DFT results

Within r2SCAN+rVV10, CsRb₂InBrCl₃ (space group Pm, No. 6) (remark: doubtful: the cell and its end members may not have kept one structure) is found to have a formation energy referenced to the P2/m phases of CsRb₂InBr₄ and CsRb₂InCl₄ of 5.074 meV/atom.